Simulation summary

At the r2SCAN+rVV10 level, cubic MgPo [No. 216] shows a cell volume V (8 atoms) of 290.9 Å³ and a volume per atom of 36.36 Å³.